First-principles data

| compound | space group | system | method | min. optical phonon freq. at Γ (imag. as negative) [1/cm] |
|---|---|---|---|---|
| Ag1 Au2 In2 Ni1 | C2, no. 5 | (010) biaxial strain, ε∥ = +3%, ε⊥ = 0 | PBEsol | 33.67 |
| Au1 La1 Se2 | C2/m, no. 12 | -3% isotropic strain within the (001) plane | r2SCAN+D3(BJ) | 33.29 |